Computed values

LaMg4Ni2 [P42/mnm, #136] / DFT-r2SCAN / energy above hull: 46 meV/atom / cohesive energy: 2.99 eV/atom / states at Fermi level: 0.50 per eV per atom / unenhanced Sommerfeld coefficient: 8.19 mJ/(mol K²) / density: 4.19 g/cm³
Sr2Pd4GeP3 [P-4m2, #115] / DFT-r2SCAN / energy above hull: 74 meV/atom / cohesive energy: 4.22 eV/atom / states at Fermi level: 0.54 per eV per atom / unenhanced Sommerfeld coefficient: 12.7 mJ/(mol K²) / density: 6.90 g/cm³
Cu6ZnSi [P-6m2, #187] / DFT-r2SCAN / energy above hull: 11 meV/atom / cohesive energy: 3.76 eV/atom / states at Fermi level: 0.29 per eV per atom / unenhanced Sommerfeld coefficient: 5.44 mJ/(mol K²) / density: 8.41 g/cm³
Ta4Rh [I4/m, #87] / DFT-r2SCAN / energy above hull: 45 meV/atom / cohesive energy: 7.70 eV/atom / states at Fermi level: 0.64 per eV per atom / unenhanced Sommerfeld coefficient: 7.60 mJ/(mol K²) / density: 16.08 g/cm³ / formation energy with spin-orbit coupling: -0.253 eV/atom
ScPS [Pnma, #62] / DFT-r2SCAN / energy above hull: 83 meV/atom / cohesive energy: 4.97 eV/atom / states at Fermi level: 0.04 per eV per atom / unenhanced Sommerfeld coefficient: 0.30 mJ/(mol K²) / density: 3.51 g/cm³
Pr2Co2Al [C2/c, #15] / DFT-r2SCAN / energy above hull: 105 meV/atom / states at Fermi level: 0.74 per eV per atom / unenhanced Sommerfeld coefficient: 8.70 mJ/(mol K²) / density: 6.84 g/cm³ / net moment without 4f moments: 0.00 μB per formula unit
LaAu5Zn [I-4m2] / DFT-r2SCAN / energy above hull: 2 meV/atom / cohesive energy: 3.76 eV/atom / states at Fermi level: 0.36 per eV per atom / unenhanced Sommerfeld coefficient: 5.95 mJ/(mol K²) / density: 14.41 g/cm³ / formation energy with spin-orbit coupling: -0.549 eV/atom
Hf6Co23 [Fm-3m] / DFT-r2SCAN / energy above hull: 0.0 meV/atom / cohesive energy: 5.28 eV/atom / states at Fermi level: 0.69 per eV per atom / unenhanced Sommerfeld coefficient: 47.0 mJ/(mol K²) / density: 10.84 g/cm³ / formation energy with spin-orbit coupling: -0.213 eV/atom
Ni21Sb2P6 [Fm-3m, #225] / DFT-r2SCAN / energy above hull: 20 meV/atom / cohesive energy: 4.62 eV/atom / states at Fermi level: 0.52 per eV per atom / unenhanced Sommerfeld coefficient: 35.1 mJ/(mol K²) / density: 8.25 g/cm³ / formation energy with spin-orbit coupling: -0.376 eV/atom
Pd6Sn2Se [P-62m, #189] / DFT-r2SCAN / energy above hull: 71 meV/atom / cohesive energy: 4.15 eV/atom / states at Fermi level: 0.28 per eV per atom / unenhanced Sommerfeld coefficient: 5.85 mJ/(mol K²) / density: 10.55 g/cm³ / formation energy with spin-orbit coupling: -0.409 eV/atom
BaIn6 [Cmcm] / DFT-r2SCAN / energy above hull: 38 meV/atom / cohesive energy: 2.68 eV/atom / states at Fermi level: 0.23 per eV per atom / unenhanced Sommerfeld coefficient: 3.85 mJ/(mol K²) / density: 6.52 g/cm³
Ti3InB [Pm-3m, #221] / DFT-r2SCAN / energy above hull: 21 meV/atom / cohesive energy: 5.00 eV/atom / states at Fermi level: 0.29 per eV per atom / unenhanced Sommerfeld coefficient: 3.40 mJ/(mol K²) / density: 5.54 g/cm³
ZrTaV4 [F-43m] / DFT-r2SCAN / energy above hull: 77 meV/atom / cohesive energy: 5.38 eV/atom / states at Fermi level: 1.38 per eV per atom / unenhanced Sommerfeld coefficient: 19.44 mJ/(mol K²) / density: 8.39 g/cm³ / formation energy with spin-orbit coupling: 0.006 eV/atom
YW3B4 [Pmm2, #25] / DFT-r2SCAN / energy above hull: 94 meV/atom / cohesive energy: 6.99 eV/atom / states at Fermi level: 0.31 per eV per atom / unenhanced Sommerfeld coefficient: 5.84 mJ/(mol K²) / density: 12.06 g/cm³ / formation energy with spin-orbit coupling: -0.371 eV/atom
ZrCoIr2 [P4/mmm, #123] / DFT-r2SCAN / energy above hull: 68 meV/atom / cohesive energy: 6.74 eV/atom / states at Fermi level: 0.64 per eV per atom / unenhanced Sommerfeld coefficient: 6.00 mJ/(mol K²) / density: 14.87 g/cm³ / formation energy with spin-orbit coupling: -0.572 eV/atom
HfTiMoNi [F-43m, #216] / DFT-r2SCAN / energy above hull: 80 meV/atom / cohesive energy: 5.56 eV/atom / states at Fermi level: 0.47 per eV per atom / unenhanced Sommerfeld coefficient: 4.44 mJ/(mol K²) / density: 10.11 g/cm³ / formation energy with spin-orbit coupling: -0.233 eV/atom
Fe2Pd6Ag [C2/m, #12] / DFT-r2SCAN / energy above hull: 24 meV/atom / cohesive energy: 4.21 eV/atom / states at Fermi level: 0.55 per eV per atom / unenhanced Sommerfeld coefficient: 11.79 mJ/(mol K²) / density: 10.76 g/cm³
MgCu2In [P63/mmc, #194] / DFT-r2SCAN / energy above hull: 21 meV/atom / cohesive energy: 3.08 eV/atom / states at Fermi level: 0.27 per eV per atom / unenhanced Sommerfeld coefficient: 2.52 mJ/(mol K²) / density: 6.71 g/cm³
Sc3Ni2Ge4 [C2/m, #12] / DFT-r2SCAN / energy above hull: 0.0 meV/atom / cohesive energy: 4.87 eV/atom / states at Fermi level: 0.37 per eV per atom / unenhanced Sommerfeld coefficient: 7.92 mJ/(mol K²) / density: 6.07 g/cm³
Y6As5Te [C2/m, #12] / r²SCAN+rVV10 / energy above hull: 0.0 meV/atom / cohesive energy: 5.48 eV/atom / states at Fermi level: 0.17 per eV per atom / unenhanced Sommerfeld coefficient: 4.8 mJ/(mol K²) / density: 5.70 g/cm³ / formation energy with spin-orbit coupling: -1.824 eV/atom
Pd8Bi2As [P4/mmm] / DFT-r2SCAN / energy above hull: 6 meV/atom / cohesive energy: 3.95 eV/atom / states at Fermi level: 0.60 per eV per atom / unenhanced Sommerfeld coefficient: 15.6 mJ/(mol K²) / density: 11.86 g/cm³ / formation energy with spin-orbit coupling: -0.251 eV/atom
Mg10In6Ga [P-31m, #162] / DFT-r2SCAN / energy above hull: 59 meV/atom / cohesive energy: 2.10 eV/atom / states at Fermi level: 0.42 per eV per atom / unenhanced Sommerfeld coefficient: 16.8 mJ/(mol K²) / density: 4.28 g/cm³
Sr2RhPtGa4 [Amm2, #38] / DFT-r2SCAN / energy above hull: 41 meV/atom / cohesive energy: 3.99 eV/atom / states at Fermi level: 0.46 per eV per atom / unenhanced Sommerfeld coefficient: 8.56 mJ/(mol K²) / density: 7.26 g/cm³ / formation energy with spin-orbit coupling: -0.723 eV/atom
La2Rh6Sb [C2/m, #12] / DFT-r2SCAN / energy above hull: 37 meV/atom / cohesive energy: 5.39 eV/atom / states at Fermi level: 0.91 per eV per atom / unenhanced Sommerfeld coefficient: 19.26 mJ/(mol K²) / density: 9.91 g/cm³ / formation energy with spin-orbit coupling: -0.603 eV/atom